Simulation summary

Al2GaP2Sb in I-4m2, at a pressure of 2 GPa by DFT-r2SCAN → ΔV/V_0 -2.484 %
ScAgBaSe2S in Cmcm by HSE06 + spin-orbit coupling → intrinsic σ/τ at 900 K 6.2e-05 ×10¹⁸ per Ω m s
HfAgF5 in Immm by DFT-r2SCAN → hull distance 86 meV/atom, cohesive energy E_c 5.13 eV per atom, theoretical density 5.11 g/cm^3, DFT+SOC formation energy -3.181 eV per atom
Y14ScIn in P4/mmm, (001) surface, ending in Y2ScIn over 4 Y by DFT-r2SCAN → work function 2.9 eV